Li₃Sb [Fm3̄m], uniaxial [111] strain of -0.5%; DFT (LDA); energy relative to the unstrained cell 0.180 meV/atom; uniaxial stress, positive in tension -0.557 GPa
chalcopyrite-type N₂NaP, (001) plane strained biaxially by +4.5%; DFT-PBEsol; energy relative to the unstrained cell 27.30 meV/atom; mean in-plane stress, positive in tension 8.850 GPa
Ga₂InPSb₂ [Imm2], uniaxial [100] strain of +1.6%; SevenNet-0 (machine-learned potential); energy relative to the unstrained cell 1.052 meV/atom; uniaxial stress, positive in tension 0.719 GPa
C3Si2 [R3m], +1.5% biaxial strain in the (0001) plane; PET-OMAD-S (machine-learned potential); energy relative to the unstrained cell 7.536 meV/atom; mean in-plane stress, positive in tension 7.981 GPa
ClNi₂P [P4̄m2], (110) plane strained biaxially by -0.8%; PET-OMat-S (machine-learned potential); energy relative to the unstrained cell 0.712 meV/atom; mean in-plane stress, positive in tension -0.897 GPa
h-BN [P63/mmc], -1.5% uniaxial strain along [1-100]; rev-vdW-DF2; energy relative to the unstrained cell 5.481 meV/atom; uniaxial stress, positive in tension -12.89 GPa
osbornite (NTi), uniaxial [001] strain of +1.2%; MEAM (force field); energy relative to the unstrained cell 2.465 meV/atom; uniaxial stress, positive in tension 6.860 GPa
zinc blende AlP [F4̄3m], +2% uniaxial deformation along [111], cell otherwise fixed; GFN1-xTB (tight binding); energy relative to the unstrained cell 3.452 meV/atom; uniaxial stress, positive in tension 2.533 GPa
Al₃As₄Ga [P4̄3m], (111) plane strained biaxially by +4.5%; DFT-HSE06 (remark: doubtful: it includes the strain energy of another functional's geometry); energy relative to the unstrained cell 67.20 meV/atom
Zn2SSe [P-4m2], -3% biaxial strain in the (001) plane, other dimensions held; DFT-PBEsol; energy relative to the unstrained cell 21.91 meV/atom; mean in-plane stress, positive in tension -5.512 GPa
In₃Ni₂Pd [Cmmm], +3% biaxial strain parallel to (001), zero out-of-plane strain; CHGNet 0.3.0 (machine-learned potential); energy relative to the unstrained cell 21.56 meV/atom; mean in-plane stress, positive in tension 5.524 GPa
C₂GeSi [P6̄m2], uniaxial [11̄00] strain of -2%; PET-OMat-S+D3(BJ) (machine-learned potential); energy relative to the unstrained cell 6.070 meV/atom; uniaxial stress, positive in tension -7.312 GPa